{"formula": "tetragonal RhSrGe3", "sg": "I4mm", "xc": "vdW-DF2", "volume of the unit cell (10 atoms) [Å³]": 229.3, "volume per atom [Å³]": 22.93}